Computed values

- LiSc2Ir in Fm-3m: r²SCAN unit cell volume 277.0 Å³, number of atoms in the cell 16, volume per atom 17.31 Å³
- Sb6TeO12 in R-3: MACE-MPA-0+D3(BJ) (machine-learned potential) unit cell volume (hexagonal axes, 57 atoms) 932.2 Å³, volume per atom 16.35 Å³
- TaNbN2 in Imm2: r²SCAN conventional cell volume 86.56 Å³, number of formula units Z 2
- HfSnO4 in P21/c: SevenNet-0 (machine-learned potential) unit cell volume (Z = 2) 152.3 Å³
- MnAlZrO5 in P21/c: r2SCAN+U unit cell volume 657.9 Å³, number of atoms in the cell 64, volume per atom 10.28 Å³
- Fe5Ti2O10 in P1: r2SCAN+U volume of the conventional unit cell 180.0 Å³, number of formula units Z 1
- Na3LiSr2Se4 in Cm: PET-MAD-S 1.6 (machine-learned potential) volume of the conventional unit cell 534.0 Å³, number of formula units Z 2
- LaCd2 in P6/mmm: r²SCAN conventional cell volume (3 atoms) 80.73 Å³
- Rb2AuCuO2 in C2/m: GGA-PBEsol cell volume 301.7 Å³, number of atoms in the cell 12
- Sc3SnO2 in P63/mmc: GGA-PBEsol cell volume 172.1 Å³, number of formula units Z 2
- Y3AlN in Pm-3m: GGA-PBEsol volume of the unit cell (5 atoms) 105.5 Å³
- NaLuS2 in R-3m: r²SCAN volume of the unit cell (hexagonal axes, 12 atoms) 259.4 Å³
- Nd2NiPd in Pnma: r²SCAN unit cell volume (16 atoms) 368.8 Å³, volume per atom 23.05 Å³
- ilmenite NiTiO3 in R-3: r2SCAN+U unit-cell volume (hexagonal axes) 303.9 Å³, number of atoms in the cell 30, volume per atom 10.13 Å³
- La2AgSn8 in P4/mmm: r²SCAN unit cell volume (Z = 1) 301.7 Å³, volume per atom 27.43 Å³
- Sr6Zn5Al in Cmmm: PET-OMAD-S (machine-learned potential) unit cell volume (Z = 2) 678.1 Å³
- Cs2TlLaCl6 in Fm-3m: PET-MAD-S 1.6 (machine-learned potential) conventional cell volume (Z = 4) 1563 Å³, volume per atom 39.09 Å³
- CaMnSb2 in I4/mmm: GGA-PBE (remark: not the ground state) unit cell volume 403.6 Å³, number of formula units Z 4
- KBeP in P-6m2: r²SCAN unit-cell volume 62.37 Å³, number of atoms in the cell 3, volume per atom 20.79 Å³
- KLa4AlTi2O12 in P4/mmm: B3LYP conventional cell volume (20 atoms) 293.2 Å³
- Sr2CuO3 in Immm: GGA-PBE unit cell volume 182.2 Å³, number of atoms in the cell 12, volume per atom 15.19 Å³
- MgCu2In2S5 in Cm: r²SCAN unit-cell volume 429.8 Å³, number of atoms in the cell 20, volume per atom 21.49 Å³
- Ga4Al4Si3GeO20 in P1: r²SCAN conventional cell volume 362.7 Å³, number of atoms in the cell 32
- V3AlBi in I4/mmm: r2SCAN+rVV10 volume of the conventional unit cell (Z = 16) 1412 Å³, volume per atom 17.65 Å³